Calculated properties

crystal  space group  theory  birefringence in HSE06  refractive index in HSE06
ScSb  F-43m  HSE06, on the structure from r2SCAN+rVV10, of the electrons alone, at long wavelengths  0.000  2.780